Computed values

MgOs4Sc5 (space group #83) / r²SCAN / computed energy band gap 0.0 eV
tetragonal SnO2(110)/orthorhombic CrSBr(001) junction / r²SCAN+rVV10 with HSE06 band edges / barrier height for holes going from SnO2 to CrSBr -2.08 eV / barrier height for electrons going from CrSBr to SnO2 -0.963 eV
CdCl2I2Tl2 (space group #139) / r²SCAN+rVV10 / absolute value of the nuclear quadrupole coupling constant of iodine 326 MHz / highest I NQR frequency 97.9 MHz / Vzz at the Cl nucleus 10.5 ×10²¹ V/m² / Cl quadrupolar asymmetry parameter ηQ 0.18 / absolute value of the nuclear quadrupole coupling constant of chlorine 20.8 MHz / highest Cl NQR frequency 10.4 MHz
AgBr6MnNa2 (space group #1) / r²SCAN / mean local plus induced spin moment per Mn atom 3.99 Bohr magnetons
In2S4Te (space group #12) / HSE06+D3 / softest optical mode frequency at q = 0 (negative if unstable) -107.1 cm^-1
CoGeSn (space group #216) / r²SCAN / plasma frequency 5.30 eV / Fermi-surface rms average of vF 6.21 ×10⁵ m/s / λ × ρ0 11.1 ×10⁻¹⁶ Ω m²
Ti6Zn2Al3In (space group I4mm) / SevenNet-l3i5 (machine-learned potential) / polycrystalline transverse sound velocity 2.852 km/s / Debye temperature from elastic constants 376.2 K
hexagonal C(0001) on a rhombohedral CsGeI3(11-20) substrate / r²SCAN+rVV10 (remark: this method failed a lab check: work of separation) / ideal work of separation (W_sep) 0.136 J/m2